DFT results

Within MACE-MPA-0 (machine-learned potential), Ga₂AlSb₃ (gallium aluminum antimonide) in Imm2 is found to have a cell volume V of 357.8 Å³ and a number of formula units Z of 2.